rhombohedral platinum dioxide (PtO2) [R-3m] / r²SCAN+rVV10 / m*_DOS (electrons) 3.4 m_e / conduction band effective density of states N_c at 300 K 1.6e+20 per cm³ / energy distance from the lowest conduction band to the next 0.54 eV / hole eff. mass 4.2 m_e / DOS effective mass m*_DOS (holes) 9.0 m_e / N_v at 300 K 6.8e+20 per cm³
amorphous Zr76Si15Sr9 oxide / r²SCAN+rVV10 (remark: a learned potential made the glass) / Cahill-Pohl minimum thermal conductivity at 300 K 1.0 W m⁻¹ K⁻¹ / high-temperature amorphous limit of thermal conductivity (Cahill–Pohl) 1.2 W m⁻¹ K⁻¹ / longitudinal wave velocity 5.65 km s⁻¹ / transverse acoustic velocity 3.01 km s⁻¹
monoclinic iron(III) metaphosphate (FeP3O9) [Cc] / r²SCAN+U shifted to the HSE06 gap / energy at which direct absorption first reaches 1 per micrometre 4.29 eV / calculated offset of the absorption onset above the band gap 0.02 eV / energy at which direct absorption first reaches 10 per micrometre 4.39 eV / direct optical absorption coefficient α at λ = 589 nm 0.00 per μm / photovoltaic efficiency limit of a 0.5 μm film from direct optical transitions 0.0 %
hexagonal Sn2Rh4YCa [P-6m2] / r2SCAN / compression modulus 87 GPa
orthorhombic NiCuF4 [Cmmm] / r²SCAN+U / E_form -2.08 eV per atom
orthorhombic TiLa2BaN4 [Cmcm] / r2SCAN / barium 5p occupation number per atom 5.9 / Ba 5p-band center vs. VBM (occupied states) -12.56 eV / lanthanum 5d occupation number per atom 1.6 / La 5d-band center vs. VBM (occupied states) -1.74 eV / lanthanum 4f occupation number per atom 0.2 / La 4f-band center vs. VBM (occupied states) -1.11 eV
Ag2AuSiS4 [I-42m] / r2SCAN / ε′(633 nm) 3.8 / imaginary part of the dielectric function at 633 nm 2.0
Mn2TiS6, neutral S vacancy (VS) (next to 2 Mn and 1 Ti) in a sheet, 27-atom simulation cell / PBEsol / workfunction 5.65 eV